Task: estimate the r2SCAN+rVV10 result for MnSb4 (C2/m).
Answer: volume of the conventional unit cell (10 atoms) 285.1 Å³ and volume per atom 28.51 Å³

Task: estimate the r2SCAN+rVV10 result for NaLaS₂ (#160).
Answer: volume of the conventional unit cell (hexagonal axes, Z = 3) 313.2 Å³ and volume per atom 26.10 Å³

Task: estimate the r²SCAN result for Nb₃W₂Mo₂ (#42).
Answer: volume of the conventional unit cell (Z = 4) 466.7 Å³

Q: What does GGA-PBE give for ZrNbCN (#123)?
A: The volume of the conventional unit cell is 47.19 Å³, the number of formula units Z is 1 and the volume per atom is 11.80 Å³.

Q: What does GGA-PBEsol give for ScAu (#221)?
A: The volume of the conventional unit cell (Z = 1) is 37.80 Å³ and the volume per atom is 18.90 Å³.

Task: estimate the PET-OMat-S (machine-learned potential) result for Ni₃Sb₄ (#12).
Answer: volume of the conventional unit cell 264.4 Å³ and number of formula units Z 2

Task: estimate the r²SCAN result for GdNiAl (P-62m).
Answer: volume of the conventional unit cell 164.6 Å³ and number of atoms in the cell 9

Task: estimate the r²SCAN result for 10H-ZnS (#186).
Answer: volume of the conventional unit cell (Z = 10) 391.4 Å³ and volume per atom 19.57 Å³

Task: estimate the r2SCAN+U result for V₅MoO₁₂ (#109).
Answer: volume of the conventional unit cell 727.2 Å³, number of atoms in the cell 72 and volume per atom 10.10 Å³

Task: estimate the r²SCAN result for Sn₂Zn₂SeTe₃ (#65).
Answer: volume of the conventional unit cell (16 atoms) 427.4 Å³

Task: estimate the r²SCAN result for Cs₄Mg₂Cd₂Sb₃As (#42).
Answer: volume of the conventional unit cell 1707 Å³ and number of formula units Z 4

Task: estimate the GGA-PBEsol result for Zr₂TiAg₃ (#123).
Answer: volume of the conventional unit cell 108.4 Å³, number of formula units Z 1 and volume per atom 18.07 Å³

Task: estimate the r²SCAN result for BaLa₃ (#166).
Answer: volume of the conventional unit cell (hexagonal axes) 496.9 Å³ and number of formula units Z 3

Task: estimate the GGA-PBEsol result for AuIn2 (I4/mcm).
Answer: volume of the conventional unit cell (Z = 4) 259.3 Å³

Q: What does GGA-PBEsol give for InAl7N8 (P3m1)?
A: The volume of the conventional unit cell (16 atoms) is 176.7 Å³.

Task: estimate the r2SCAN+rVV10 result for Ni₁₂AlP₃ (#123).
Answer: volume of the conventional unit cell (16 atoms) 166.0 Å³

Task: estimate the SevenNet-l3i5 (machine-learned potential) result for BaCaF₂I₂ (#160).
Answer: volume of the conventional unit cell (hexagonal axes) 559.2 Å³ and number of atoms in the cell 18

Q: What does PBE+D3(BJ) give for CrB-type CaSi (#63)?
A: The volume of the conventional unit cell (8 atoms) is 182.3 Å³.

Task: estimate the r²SCAN result for MgCuHfO₄ (#74).
Answer: volume of the conventional unit cell (Z = 4) 319.9 Å³

Task: estimate the LDA result for ScIr2Ga (Fm-3m).
Answer: volume of the conventional unit cell 232.2 Å³ and number of formula units Z 4

Q: What does LDA give for ZnHfN2 (I-42d)?
A: The volume of the conventional unit cell is 207.2 Å³ and the number of atoms in the cell is 16.

Q: What does PBE+U give for TmGdNiP₂ (#186)?
A: The volume of the conventional unit cell (Z = 2) is 191.2 Å³.

Q: What does PET-MAD-S 1.6 (machine-learned potential) give for Na₂AgCl₃ (#139)?
A: The volume of the conventional unit cell is 262.2 Å³ and the number of atoms in the cell is 12.

Q: What does r²SCAN give for Ba3Ag8 (Immm)?
A: The volume of the conventional unit cell is 610.9 Å³, the number of atoms in the cell is 22 and the volume per atom is 27.77 Å³.

Q: What does LDA give for thortveitite-type Cd₂V₂O₇?
A: The volume of the conventional unit cell is 294.5 Å³, the number of atoms in the cell is 22 and the volume per atom is 13.39 Å³.

Q: What does r²SCAN give for WPt₂Cu (#47)?
A: The volume of the conventional unit cell (Z = 1) is 57.69 Å³.

Task: estimate the r²SCAN result for Zr₃Ni₈In (#160).
Answer: volume of the conventional unit cell (hexagonal axes, Z = 3) 491.0 Å³

Q: What does r²SCAN give for CaEu3N2Br2 (Cm)?
A: The volume of the conventional unit cell is 352.6 Å³ and the number of atoms in the cell is 16.

Task: estimate the LDA result for GaAlNP (#160).
Answer: volume of the conventional unit cell (hexagonal axes, 12 atoms) 181.1 Å³

Task: estimate the LDA result for SnSi₅ (#156).
Answer: volume of the conventional unit cell (6 atoms) 131.2 Å³

Task: estimate the r²SCAN result for BiMgRh₂O₆ (#146).
Answer: volume of the conventional unit cell (hexagonal axes, 30 atoms) 342.6 Å³

Q: What does GGA-PBEsol give for GeSi10C (P3m1)?
A: The volume of the conventional unit cell is 223.3 Å³ and the number of atoms in the cell is 12.